| Formula | Space group | System | Theory | Remark | Result | measured |
|---|---|---|---|---|---|---|
| triclinic C13H12CuN2O8 | P-1 | - | r2SCAN+rVV10 shifted to the HSE06 gap | - | 589 nm refractive index along an indicatrix axis inclined at 32° to a 1.47; index of refraction at 589 nm for light polarized 12° from the c-axis 1.85; index of refraction at 21° to the b-axis for a wavelength of 589 nm 1.89 | - |
| Ti2AuN MAX phase | - | - | r²SCAN | - | K0 190 GPa | - |
| monoclinic MnSnSe4 | P2/m | - | r2SCAN+rVV10 | - | magnitude of the Mn spin magnetic moment with spin-orbit coupling 3.32 Bohr magnetons | - |
| hexagonal Zr3Ti3GeSi2 | P-62m | - | PET-MAD-S 1.6 (machine-learned potential) | - | K0 115 GPa | - |
| CuPt-ordered In0.5Al0.5P | - | - | r²SCAN | - | lattice parameter a 4.018 angstrom; c 19.73 angstrom; ρ 3.681 g cm⁻³; mean NN distance 2.410 angstrom; distance from aluminum to the closest atom in its first coordination shell 2.354 angstrom; distance from Al to its farthest first-shell neighbor 2.427 angstrom | - |
| monoclinic C18H13BrO2S | P2_1 | - | r2SCAN+rVV10 | - | me* 29.00 mₑ | - |
| Na2LiIrH6 | P-3m1 | - | r²SCAN | - | ΔE_hull 0.0 meV atom⁻¹; cohesive energy 2.98 eV per atom; ρ 3.57 g cm⁻³; SOC-corrected formation energy -0.495 eV per atom | - |
| orthorhombic SrHfNi10 | Pmmm | - | r²SCAN | - | formation enthalpy -0.12 eV per atom | - |
| 80.9HfO2-9.3Al2O3-9.8SiO2 glass (mol%) | - | - | r2SCAN+rVV10 | a learned potential made the glass | Cahill-Watson-Pohl minimum thermal conductivity at room temperature 0.97 W m⁻¹ K⁻¹; high-temperature minimum thermal conductivity (Cahill model) 1.1 W m⁻¹ K⁻¹; P-wave velocity VP 4.99 km s⁻¹; transverse speed of sound 2.64 km s⁻¹ | - |
| Sb22Ge12S44.2Se21.8 glass | - | - | a learned potential | - | mass density 3.855 g cm⁻³; atomic number density ρ0 34.709 atoms/nm³ | - |
| orthorhombic ordered Mg0.75Cd0.25O | Cmmm | - | r2SCAN+D3(BJ)-ATM | - | static dielectric constant κ 13.1 | - |
| Sr8Ru4WTeO24 | P2/m | (101) surface | r²SCAN | - | surface energy per unit area 0.91 J m-2 | - |
| alpha-YAl3 | - | - | GGA-PBE | - | lattice parameter a 6.286 angstrom; c 4.620 angstrom | a = 6.276, c = 4.582 Å (Ni3Sn type, single crystal, X-ray diffraction) |
| monoclinic Cs2GaTaSe4S | C2 | - | r2SCAN+rVV10 | - | calculated minimum vertical gap between the valence and conduction bands 0.47 eV | - |
| NiO | Fm-3m | - | r2SCAN+DMFT at 600 K with no U on the anions, paramagnetic, at long wavelengths | - | long-wavelength refractive index from DMFT 1.977 | refractive index = 2.37 (293 K) |
| PtSi/Si(111) Schottky contact, with C segregated at the interface | - | - | r²SCAN | - | specific interfacial energy 0.90 J m-2 | - |